formula, symmetry, system, theory, result
L10 PtMn, -, -, r2SCAN, Cp(300 K) 48.4 J/(mol K); specific heat c at T = 300 K 0.194 kJ/(kg K); electronic heat capacity 0.2 J/(mol K)
B2 BeCo, -, -, PBEsol+DMFT at 600 K with a fixed double counting, "smaller of the magnetic-ion shares of the valence and conduction band edge states in DMFT, taken as 0 when no gap exists or a wide band sets it 0.00 %; electronic heat capacity coefficient by DMFT 9.02 mJ/(mol K²)"
Sn4Pt3IrCa2, P-4m2, -, r2SCAN, formation energy relative to the convex hull 59 meV atom⁻¹; atomisation energy per atom 4.86 eV atom⁻¹; D(EF) 0.36 per eV per atom; unenhanced Sommerfeld coefficient γ 8.5 mJ/(mol K²); density ρ 10.17 g/cc; spin-orbit-corrected formation energy per atom -0.697 eV atom⁻¹
Ni2PtCoGe2, P4mm, -, PBEsol+DMFT, γ 14.670 mJ/(mol K²)
PdNbTa, P4/nmm, -, PBEsol+DMFT, γ 5.478 mJ/(mol K²)
SnGaCu, F-43m, -, r2SCAN, minimum optical phonon frequency ω_min at the Γ point (imaginary modes negative) 127.2 1/cm; mean linear thermal expansivity at 300 K 18.75 ×10⁻⁶ K⁻¹; heat-capacity-weighted average of the mode Grüneisen parameters at 300 K 2.059; Cp (300 K) 75.66 J/(mol K); entropy (298.15 K) 122.25 J/(mol K)
D019 Fe3Ge, P63/mmc, "(0001) biaxial strain, ε = -2.4%", PBEsol+DMFT, γ 80.72 mJ/(mol K²)
Cd2ZnTe3, Cc, -, r²SCAN+rVV10, S_vib(50 K) 55.8 J/(mol K); S_vib(100 K) 123.6 J/(mol K); S_vib(200 K) 214.8 J/(mol K); S_vib(298 K) 271.8 J/(mol K); S_vib(600 K) 375.0 J/(mol K); S_vib(1000 K) 451.2 J/(mol K)
SnTa4C2As, P-6m2, -, r2SCAN, formation energy relative to the convex hull 80 meV atom⁻¹; atomisation energy per atom 7.17 eV atom⁻¹; D(EF) 0.38 per eV per atom; unenhanced Sommerfeld coefficient γ 7.12 mJ/(mol K²); density ρ 13.06 g/cc; spin-orbit-corrected formation energy per atom -0.523 eV atom⁻¹
Fe2CrV3, P-3m1, "double counting: fixed, bands: pbesol, kelvin: 600", PBEsol+DMFT at 600 K with a fixed double counting, "smaller of the magnetic-ion shares of the valence and conduction band edge states in DMFT, taken as 0 when no gap exists or a wide band sets it 0.00 %; electronic heat capacity coefficient by DMFT 37.2 mJ/(mol K²)"
CrB3, R-3m, -, PBEsol+DMFT, γ 0.364 mJ/(mol K²)
CuMn4Hf5, P4/mmm, +2.4% strain applied along the [110] axis, PBEsol+DMFT, γ 41.90 mJ/(mol K²)